Simulation summary

crystal	symmetry	functional	remark	result
Zr2MoO6	P-1	r2SCAN+U and HSE06	-	highest LO frequency of the IR-active modes 781 cm⁻¹
Li2Cu2ZrSe4	C2/m	HSE06	-	calculated energy gap 0.60 eV
amorphous Sb41Te59 (at.%)	-	r2SCAN+rVV10	a learned potential made the glass	harmonic phonon specific heat at 100 K 0.169 J g⁻¹ K⁻¹; harmonic phonon specific heat at 150 K 0.184 J g⁻¹ K⁻¹; harmonic phonon specific heat at 200 K 0.191 J g⁻¹ K⁻¹; harmonic phonon specific heat at 250 K 0.193 J g⁻¹ K⁻¹; harmonic phonon specific heat at 300 K 0.195 J g⁻¹ K⁻¹; harmonic phonon specific heat at 400 K 0.197 J g⁻¹ K⁻¹
Ba2TiNbS6	R-3m	r2SCAN shifted to the HSE06 gap	-	RI (long-wavelength limit) 3.67; electronic contribution to the dielectric constant 13.4; n at 589 nm 3.01; double refraction at long wavelengths 0.823; birefringence Δn at 589 nm 0.353; threshold energy for direct absorption of 1 per micrometer 0.82 eV